Computed values

- Mn3Cu3O8 in #166: r2SCAN+U d ln M/d ln V 0.86, bulk modulus B 172 GPa
- VSrO3 in #140: r2SCAN+U d ln M/d ln V 0.96, bulk modulus B 174 GPa